Computed values

[r2SCAN + spin-orbit coupling] LiTaO3 [P213], electrons: Seebeck coefficient at 300 K (doping 1e+18 per cm³) = -708 μV/K, Seebeck coefficient at 300 K (doping 1e+19 per cm³) = -510 μV/K, Seebeck coefficient at 300 K (doping 1e+20 per cm³) = -313 μV/K, Seebeck coefficient at 300 K (doping 1e+21 per cm³) = -133 μV/K
[r2SCAN+rVV10] Cs3Nd2TbTe6 [C2/m]: distance to the next valence band = 0.00 eV
[OFR2] GeIn4STe6 [P-3m1]: density of states within about 0.4 eV of the Fermi level = 0.306 states/eV per atom
[r2SCAN+rVV10] CuP4Se3Cl [P2_1/c]: quadrupole coupling size (Cl) = 19.4 MHz, highest NQR line (Cl) = 10.7 MHz
[DFT (r2SCAN)] NbMnCoPt [Pmmm]: states at the Fermi level per eV per atom of its element (Nb 4d) = 0.51, states at the Fermi level per eV per atom of its element (Mn 3d) = 0.68, states at the Fermi level per eV per atom of its element (Co 3d) = 0.72, states at the Fermi level per eV per atom of its element (Pt 5d) = 0.14
[r2SCAN, harmonic] monoclinic wolframite scandium orthoniobate: lowest optical phonon at Γ (negative if imaginary) by r2SCAN = 140 cm⁻¹, highest phonon at Γ without the LO shift by r2SCAN = 821 cm⁻¹, lowest phonon among the waves that double the cell (negative if imaginary) by r2SCAN = 60 cm⁻¹, most imaginary phonon (negative, or 0 if there is none) by r2SCAN = 0 cm⁻¹, top of the phonon spectrum by r2SCAN = 850 cm⁻¹, mean phonon frequency by r2SCAN = 380 cm⁻¹
[r2SCAN+rVV10 with HSE06 band edges] Zn2TeSe [I-42d], vacancy on the tellurium sublattice (VTe), under the most favorable growth conditions for the defect: formation energy with Fermi level at valence band top (charge +2) = 0.34 eV, formation energy with Fermi level at valence band top (charge +1) = 1.80 eV, formation energy with Fermi level at valence band top (charge 0) = 2.34 eV, formation energy with Fermi level at valence band top (charge -1) = 4.25 eV, formation energy with Fermi level at valence band top (charge -2) = 5.72 eV
[DFT (r2SCAN)] Y2RuPdC [P4/mmm]: shear modulus = 52.1 GPa, Young's modulus = 137 GPa, Poisson ratio = 0.32, density = 7.05 g/cm³, hydrostatic bulk modulus = 119 GPa, universal anisotropy index = 3.0
[DFT (r2SCAN)] trithallium phosphate(10-10) slab [P6_3], terminated by Tl over O, from the bulk band edges: surface electron affinity = 2.26 eV
[r2SCAN+rVV10] KHgCl3 [Pnma]: volume = 26.0 Å³/atom
[HISS] Pb2CdSnTe4 [R3m]: calculated band gap = 0.70 eV
[DFT-PBEsol] Hg2SiS4 [I-4]: energy of formation = -0.41 eV/atom